Calculated properties

Calculations on Pb3Zn17S17 in No. 156 with r2SCAN meta-GGA yield a net spin moment of 0.00 μ_B/atom.

Calculations on RaAcPt2 in No. 11 with r2SCAN meta-GGA yield a net spin moment of 0.00 μ_B/atom.

With r²SCAN+U+rVV10, we obtain for FeCrBr4 in No. 7 a net spin moment of 0.00 μ_B/atom.

Calculations on Rb2BaBr4 in I-42d with DFT (PBE) yield a net spin moment of 0.00 μ_B/atom.

Calculations on LiMgAs in No. 216 with HSE06 hybrid DFT yield a net spin moment of 0.00 μ_B/atom.

With r2SCAN meta-GGA, we obtain for CsVBr3 in No. 194 a net spin moment of 0.00 μ_B/atom.

Calculations on MgMn2Ir4Zn in No. 123 with r2SCAN meta-GGA yield a net spin moment of 0.00 μ_B/atom.

With r²SCAN+rVV10, we obtain for HBO2 in Pna21 a net spin moment of 0.00 μ_B/atom.

With r²SCAN+U+rVV10, we obtain for MoSbCl8 in No. 3 a net spin moment of 0.00 μ_B/atom.

Calculations on TlTaS3 in No. 62 with r2SCAN meta-GGA yield a net spin moment of 0.00 μ_B/atom.

With HSE06+D3, we obtain for LiCd2BrCl4 in No. 160 a net spin moment of 0.00 μ_B/atom.

Calculations on Cd2PI in No. 33 with r2SCAN meta-GGA yield a net spin moment of 0.00 μ_B/atom.

With r2SCAN meta-GGA, we obtain for LuRh4Al3 in No. 65 a net spin moment of 0.00 μ_B/atom.

Calculations on Ca3Dy3(BO3)5 in No. 186 with DFT (PBEsol) (remark: 4f moments left out) yield a net spin moment of 0.00 μ_B/atom.

With r²SCAN+rVV10, we obtain for ZnAu2SiSe4 in No. 82 a net spin moment of 0.00 μ_B/atom.

Calculations on MgPtSi in No. 216 with DFT (PBEsol) yield a net spin moment of 0.00 μ_B/atom.

Calculations on Sr2H2ICl in No. 99 with r2SCAN meta-GGA yield a net spin moment of 0.00 μ_B/atom.

Calculations on YbMg2Bi2 in P-3m1 with r²SCAN+rVV10 yield a net spin moment of 0.00 μ_B/atom.

With r2SCAN meta-GGA, we obtain for aluminum orthophosphate in No. 63 a net spin moment of 0.00 μ_B/atom.

With r2SCAN meta-GGA, we obtain for BaCu9P2 in No. 139 a net spin moment of 0.00 μ_B/atom.

With r²SCAN+rVV10, we obtain for Na2CdSnSe4 in Pmn21 a net spin moment of 0.00 μ_B/atom.

With HSE06 hybrid DFT, we obtain for Cs2SrGe4 in No. 146 a net spin moment of 0.00 μ_B/atom.

With r²SCANh, we obtain for RbAcSnO4 in No. 107 a net spin moment of 0.00 μ_B/atom.

With r²SCAN+rVV10, we obtain for RaTe in Pm-3m a net spin moment of 0.00 μ_B/atom.

With r2SCAN meta-GGA, we obtain for NaInSe2 in R-3m a net spin moment of 0.00 μ_B/atom.

Calculations on Cs2As3 in No. 69 with HSEsol yield a net spin moment of 0.00 μ_B/atom.

Calculations on RbTe6 in C2/c with r²SCAN+rVV10 yield a net spin moment of 0.00 μ_B/atom.

With r2SCAN meta-GGA, we obtain for GdSc2Ge2 in No. 139 a net spin moment of 1.56 μ_B/atom.

Calculations on bismuth sulfide iodide in No. 156 with r²SCAN+D4 yield a net spin moment of 0.00 μ_B/atom.

Calculations on LiLuOF2 in No. 63 with r2SCAN meta-GGA yield a net spin moment of 0.00 μ_B/atom.

Calculations on Sc2Ir3Si5 in No. 15 with r2SCAN meta-GGA yield a net spin moment of 0.00 μ_B/atom.

With r2SCAN meta-GGA, we obtain for ThIrGe in No. 189 a net spin moment of 0.00 μ_B/atom.